First-principles data

When CoRhAl (P3m1) is calculated with SevenNet-0 (machine-learned potential), the unit-cell volume (Z = 1) is 40.50 Å³ and the volume per atom is 13.50 Å³.